Calculated properties

Formula	Space group	System	Functional	Remark	Result
K2O (potassium oxide)	Pnma, orthorhombic	-	GGA-PBEsol	-	ΘD (elastic) 270.5 K
Ni14IrGe (nickel iridium germanide)	Amm2, orthorhombic	-	r2SCAN meta-GGA	-	magnetization M 0.61 Bohr magnetons per atom
δ-hafnium nitride	-	Sb at the Hf position, substitution level 1/27	r2SCAN meta-GGA	-	unit-cell parameter a 4.541 Å; average bond length at the dopant site (6 nearest neighbors) 2.322 Å; atomic volume change ΔΩ/Ω0 1.085 %
Ca4Au3Sb (calcium gold antimonide)	I4/mmm, tetragonal	-	r2SCAN meta-GGA	metallic, and in good metals electrons carry most of the heat	Pugh's ratio B/G 2.03; compressional wave velocity 3.44 km/s; transverse sound velocity 1.87 km/s; average elastic wave velocity vm 2.09 km/s; Debye temperature (ΘD) 213 K; glass limit of κ_lat 0.47 W/(m K)